Calculated properties

According to HSE06, as a correction to r2SCAN, the (010) surface of Tb2GaAlO6 in P21/c (against: GaN) (remark: 4f levels left out) has a surface IP_HSE06 of 7.76 eV and a surface EA (HSE06) of 0.89 eV.